TiAl2 (Cmmm); EAM (force field); cell volume V (Z = 4) 199.3 Å³
tetragonal Tl3InS4 (I422); r2SCAN; cell volume V (16 atoms) 423.3 Å³